Calculated properties

Q: What does r2SCAN+U give for orthorhombic Li<sub>11</sub>Co<sub>2</sub>O<sub>8</sub> (Pmm2)?
A: The electron DOS effective mass is 19 m0, the effective conduction band density of states (300 K) is 2e+21 cm⁻³, the spacing of the two lowest conduction bands in the spin channel of the CBM is 0.60 eV, the density of states effective mass of holes is 22 m0, the effective valence band density of states (300 K) is 2.6e+21 cm⁻³ and the ΔE to next VB (same spin) is 0.00 eV.